First-principles data

We ran hybrid DFT (HSE06) on B on Ga's site next to Sc on Ga's site in wurtzite GaN (P63mc) and found that its (0/+) CTL above the VBM is 0.38 eV and its (0/+) CTL below the CBM is 2.82 eV.
We ran hybrid DFT (HSE06) on the N-Zr pair (N$_{\mathrm{O}}$–Zr$_{\mathrm{La}}$) in A-lanthanum sesquioxide (remark: the host may rearrange around N_O–Zr_La(+6); N_O–Zr_La(+6) may not be converged; the host may rearrange around N_O–Zr_La(+5); N_O–Zr_La(+5) may not be converged) and found that its (5+/6+) CTL above the VBM is 1.10 eV and its (5+/6+) CTL below the CBM is 4.20 eV.
We ran hybrid DFT (HSE06) on a vacancy on the Te sublattice (V$_{\mathrm{Te}}$) in In$_6$TeO$_{12}$ (#148) (remark: further charges may be stable) and found that its (2−/−) CTL above the VBM is 2.49 eV and its (2−/−) CTL below the CBM is 0.38 eV.
When Mg-site Nd (Nd$_{\mathrm{Mg}}$) in Mg$_2$Sn$_2$As$_3$P (#5) is calculated with hybrid DFT (HSE06) (remark: 4f levels left out), the (0/+) CTL above the VBM is 1.47 eV and the (0/+) CTL below the CBM is 0.01 eV.
When In-site Mg (Mg$_{\mathrm{In}}$) in praseodymium indate (#62) is calculated with r2SCAN with HSE06 band edges (remark: 4f levels left out), the (−/0) CTL above the VBM is 0.62 eV and the (−/0) CTL below the CBM is 3.59 eV.
We ran r2SCAN with HSE06 band edges on a native Cl interstitial (Cl$_{\mathrm{i}}$) in PbFCl-type neodymium oxide chloride (remark: 4f levels left out) and found that its (−/+) CTL above the VBM is 1.59 eV and its (−/+) CTL below the CBM is 4.48 eV.
When Li on Al's site next to a vacancy of N in wurtzite AlN (P63mc) is calculated with hybrid DFT (HSE06), the (2−/−) CTL above the VBM is 5.46 eV and the (2−/−) CTL below the CBM is 0.14 eV.
We ran r2SCAN+rVV10 with HSE06 band edges on a vacancy on the Se sublattice (V$_{\mathrm{Se}}$) in MgCd$_2$ZnSe$_4$ (#82) (remark: further charges may be stable) and found that its (0/2+) CTL above the VBM is 1.07 eV and its (0/2+) CTL below the CBM is 1.16 eV.
When a native Si interstitial (Si$_{\mathrm{i}}$) in SrSi$_7$P$_{10}$ (#1) is calculated with DD-RSH-CAM (remark: further charges may be stable), the (+/2+) CTL above the VBM is 1.28 eV, the (+/2+) CTL below the CBM is 0.08 eV, the (0/+) CTL above the VBM is 1.34 eV and the (0/+) CTL below the CBM is 0.02 eV.
When the F-N pair (F$_{\mathrm{O}}$–N$_{\mathrm{O}}$) in monoclinic zirconium(IV) oxide is calculated with PBE0, the (0/3+) CTL above the VBM is 2.02 eV and the (−/0) CTL above the VBM is 5.60 eV.
We ran r2SCAN+rVV10 with HSE06 band edges on a native S interstitial (S$_{\mathrm{i}}$) in ordered Hg$_{0.75}$Cd$_{0.25}$S (#31) (remark: further charges may be stable) and found that its (2+/4+) CTL above the VBM is 0.02 eV, its (2+/4+) CTL below the CBM is 0.87 eV, its (0/2+) CTL above the VBM is 0.52 eV and its (0/2+) CTL below the CBM is 0.37 eV.
When C on O's site in Te2SO7 (Pmn21) (site 2a at 0 0.36 0.78) is calculated with hybrid DFT (HSE06) (remark: The perfect crystal gains by a distortion that a defect or a carrier set off in another calculation, so it is probably unstable at 0 K, and these numbers are for the undistorted form), the (0/2+) CTL above the VBM is 2.09 eV, the (0/2+) CTL below the CBM is 2.36 eV, the (−/0) CTL above the VBM is 2.27 eV, the (−/0) CTL below the CBM is 2.18 eV, the (2−/−) CTL above the VBM is 2.45 eV and the (2−/−) CTL below the CBM is 2.00 eV.
We ran hybrid DFT (HSE06) on a vacancy on the Te sublattice (V$_{\mathrm{Te}}$) in Cd$_2$ZnTe$_3$ (#9) (Wyckoff site 4a, x = 0.14, y = 0.08, z = 0.38) (remark: further charges may be stable) and found that its (0/2+) CTL above the VBM is 0.90 eV, its (0/2+) CTL below the CBM is 0.87 eV, its (2−/0) CTL above the VBM is 1.61 eV and its (2−/0) CTL below the CBM is 0.16 eV.
We ran hybrid DFT (HSE06) on a native Se interstitial (Se$_{\mathrm{i}}$) in SbAsSe$_3$ (#62) and found that its (0/2+) CTL above the VBM is 0.61 eV and its (0/2+) CTL below the CBM is 0.33 eV.
When a vacancy on the S sublattice (V$_{\mathrm{S}}$) in SrYAgS$_3$ (#62) (4c site (0.12, 0.25, 0.87)) is calculated with DD-RSH-CAM (remark: further charges may be stable), the (0/2+) CTL above the VBM is 1.07 eV and the (0/2+) CTL below the CBM is 1.83 eV.
We ran r2SCAN with HSE06 band edges on N on O's site in sillimanite (Al2SiO5) (Pnma) (site 8d at 0.22 0.01 0.87) (remark: further charges may be stable) and found that its (−/0) CTL above the VBM is 3.08 eV and its (−/0) CTL below the CBM is 3.99 eV.
We ran hybrid DFT (HSE06) on H at an interstitial site (H$_{\mathrm{i}}$) in TaVO$_5$ (#14) (remark: further charges may be stable) and found that its (0/+) CTL above the VBM is 3.11 eV and its (0/+) CTL below the CBM is 0.50 eV.
When O-site F (F$_{\mathrm{O}}$) in melilite-type Ba$_2$MgGe$_2$O$_7$ (Wyck. 4e, frac. coords [0.36, 0.86, 0.73]) is calculated with r2SCAN with HSE06 band edges, the (−/+) CTL above the VBM is 3.89 eV and the (−/+) CTL below the CBM is 1.63 eV.
When P-site C (C$_{\mathrm{P}}$) in Ba$_2$CaAl$_2$P$_4$ (#12) (Wyckoff site 4i, x = 0.21, y = 0, z = 0.17) is calculated with r2SCAN+rVV10 with HSE06 band edges, the (−/0) CTL above the VBM is 0.04 eV and the (−/0) CTL below the CBM is 0.97 eV.
We ran r2SCAN with HSE06 band edges on antisite Cd on the Ge sublattice (Cd$_{\mathrm{Ge}}$) in cadmium germanium nitride (#122) and found that its (2−/−) CTL above the VBM is 1.64 eV and its (2−/−) CTL below the CBM is 0.38 eV.
When Sr on Ga's site in SrGa2O4 (P21) (site 2a at 0.27 0.34 0.2) is calculated with r2SCAN with HSE06 band edges (remark: further charges may be stable), the (−/0) CTL above the VBM is 2.08 eV and the (−/0) CTL below the CBM is 2.73 eV.
We ran r2SCAN with HSE06 band edges on a native Sr interstitial (Sr$_{\mathrm{i}}$) in ordered Sr$_{0.8}$Ca$_{0.2}$O (#87) (remark: further charges may be stable) and found that its (0/2+) CTL above the VBM is 4.71 eV and its (0/2+) CTL below the CBM is 0.18 eV.
When the S-Sn pair (S$_{\mathrm{O}}$–Sn$_{\mathrm{Zn}}$) in wurtzite zinc monoxide (#186) is calculated with PBE0, the (0/2+) CTL above the VBM is 2.89 eV.
When the C-vacancy pair (C$_{\mathrm{O}}$–V$_{\mathrm{O}}$) in baddeleyite-type hafnium(IV) oxide is calculated with PBE0, the (0/4+) CTL above the VBM is 2.87 eV, the (−/0) CTL above the VBM is 4.92 eV and the (2−/−) CTL above the VBM is 5.22 eV.